Compound & Space group & Theory & Result \\
\hline
Cs2F4KRb & P2/m, no. 10 & DFT-r2SCAN & principal EFG component Vzz at the Rb site 3.54 ×10²¹ V/m²; ηQ(Rb) 0.38; Rb NQCC (absolute value) 11.4 MHz; max. NQR freq. (Rb) 5.85 MHz; principal EFG component Vzz at the K site 1.11 ×10²¹ V/m²; ηQ(K) 0.26 \\
Al3CuGe2Zr3 & P-62m, no. 189 & DFT-r2SCAN & principal EFG component Vzz at the Ge site -5.43 ×10²¹ V/m²; ηQ(Ge) 0.00; Ge NQCC (absolute value) 25.7 MHz; max. NQR freq. (Ge) 4.29 MHz \\
H4O5RbSb & P-1, no. 2 & DFT-r2SCAN & principal EFG component Vzz at the Rb site -1.18 ×10²¹ V/m²; ηQ(Rb) 0.53; Rb NQCC (absolute value) 3.80 MHz; max. NQR freq. (Rb) 1.99 MHz; principal EFG component Vzz at the Sb site 5.36 ×10²¹ V/m²; ηQ(Sb) 0.84 \\
Au2GeTe3 & Cmc21, no. 36 & r2SCAN+rVV10 & principal EFG component Vzz at the Ge site -5.23 ×10²¹ V/m²; ηQ(Ge) 0.93; Ge NQCC (absolute value) 24.8 MHz; max. NQR freq. (Ge) 3.83 MHz \\
BiCs3Te6Y2 & C2/m, no. 12 & r2SCAN+rVV10 & principal EFG component Vzz at the Y site 0.86 ×10²¹ V/m²; ηQ(Y) 0.02; principal EFG component Vzz at the Bi site -7.59 ×10²¹ V/m²; ηQ(Bi) 0.02; Bi NQCC (absolute value) 77.5 MHz; max. NQR freq. (Bi) 12.9 MHz \\
Ca2Ir4GaP3 & P-4m2 & DFT-r2SCAN & principal EFG component Vzz at the Ca site 1.40 ×10²¹ V/m²; ηQ(Ca) 0.48; Ca NQCC (absolute value) 1.38 MHz; max. NQR freq. (Ca) 0.289 MHz; principal EFG component Vzz at the Ga site -5.33 ×10²¹ V/m²; ηQ(Ga) 0.00 \\
Fe2O9Sr3Te & P-3c1, no. 165 & r2SCAN+U & principal EFG component Vzz at the Fe site 2.08 ×10²¹ V/m²; ηQ(Fe) 0.00; principal EFG component Vzz at the Te site 0.65 ×10²¹ V/m²; ηQ(Te) 0.00 \\
Ge3HfIr4Y2 & P-4m2, no. 115 & DFT-r2SCAN & principal EFG component Vzz at the Y site 2.49 ×10²¹ V/m²; ηQ(Y) 0.11; ηQ(Hf) 0.00 \\